formula  space group  system  method  frequency below which heat is carried (50%) [cm-1]  frequency below which heat is carried (90%) [cm-1]
tri-α-PbO2-type zinc tantalate  -  T/K = 600  r2SCAN  55  295
intermetallic Rb2TlBi  P2_1/m  T/K = 300  r²SCAN+rVV10  16  40